{"formula": "trigonal ZnMnF6", "sg": "P-31c, #163", "xc": "r²SCAN+U", "vibrational entropy (50 K) [J/(mol K)]": 10.4, "vibrational entropy (100 K) [J/(mol K)]": 41.6, "vibrational entropy (200 K) [J/(mol K)]": 112.0, "vibrational entropy (298 K) [J/(mol K)]": 170.4, "vibrational entropy (600 K) [J/(mol K)]": 293.6, "vibrational entropy (1000 K) [J/(mol K)]": 392.0}
{"formula": "tetragonal Y5Bi4As", "sg": "I4/mmm, #139", "xc": "r²SCAN+rVV10", "energy above hull [meV/atom]": 36, "cohesive energy [eV/atom]": 4.74, "states at Fermi level [per eV per atom]": 0.11, "unenhanced Sommerfeld coefficient [mJ/(mol K²)]": 2.6, "density [g/cm³]": 7.55, "formation energy with spin-orbit coupling [eV/atom]": -1.232}
{"formula": "orthorhombic Nd2ReC2", "sg": "Pnma, #62", "xc": "DFT-r2SCAN", "remark": "4f levels left out", "energy above hull [meV/atom]": 0.0, "states at Fermi level [per eV per atom]": 0.38, "unenhanced Sommerfeld coefficient [mJ/(mol K²)]": 4.50, "density [g/cm³]": 9.03, "formation energy with spin-orbit coupling [eV/atom]": -0.388}
{"formula": "CoSi", "sg": "Pnma", "case": "-0.5% uniaxial strain along [010]", "xc": "PBEsol+DMFT", "electronic heat capacity coefficient γ [mJ/(mol K²)]": 4.590, "lab value": "unstrained CoSi (P213): Sommerfeld coefficient = 1.3 mJ/(mol K²)"}
{"formula": "GeSiN2S", "sg": "P-1", "xc": "PET-MAD, harmonic, at constant volume, on a structure that the potential relaxed and DFT didn't", "harmonic heat capacity at 298 K by a learned potential [J/(mol K)]": 83.0}
{"formula": "monoclinic CuAl2O4 (copper aluminate)", "sg": "Cm, #8", "xc": "DFT-r2SCAN", "energy above hull [meV/atom]": 71, "cohesive energy [eV/atom]": 5.72, "states at Fermi level [per eV per atom]": 0.16, "unenhanced Sommerfeld coefficient [mJ/(mol K²)]": 2.66, "density [g/cm³]": 4.59, "lab value": "CuAl2O4 (Fd-3m): density = 4532 kg/m³ (293 K)"}
{"formula": "MAX-phase niobium gallium carbide (Nb2GaC)", "xc": "DFT-r2SCAN", "energy above hull [meV/atom]": 0.0, "cohesive energy [eV/atom]": 6.43, "states at Fermi level [per eV per atom]": 0.43, "unenhanced Sommerfeld coefficient [mJ/(mol K²)]": 4.08, "density [g/cm³]": 7.69, "lab value": "density = 7.73 g/cm³ (theoretical density from lattice parameters)"}
{"formula": "Ba2TiTaO6", "sg": "Fm-3m", "case": "at 4.5 GPa", "xc": "PBEsol+DMFT", "electronic heat capacity coefficient γ [mJ/(mol K²)]": 10.18}
{"formula": "hexagonal YNiAs", "sg": "P6_3/mmc, #194", "xc": "PBEsol+DMFT", "electronic heat capacity coefficient γ [mJ/(mol K²)]": 3.048}
{"formula": "rhombohedral RbMn4S8", "sg": "R-3m, #166", "xc": "DFT-r2SCAN", "energy above hull [meV/atom]": 0.0, "cohesive energy [eV/atom]": 3.80, "states at Fermi level [per eV per atom]": 0.27, "unenhanced Sommerfeld coefficient [mJ/(mol K²)]": 8.2, "density [g/cm³]": 2.83}
{"formula": "tetragonal Nb2Pb", "sg": "I4/mmm, #139", "xc": "PBEsol+DMFT", "electronic heat capacity coefficient γ [mJ/(mol K²)]": 3.501}
{"formula": "cubic HfFeIrGa(110) slab", "sg": "F-43m, #216", "case": "film thickness 4.3 Å", "xc": "PBEsol+DMFT", "electronic heat capacity coefficient γ [mJ/(mol K²)]": 33.440}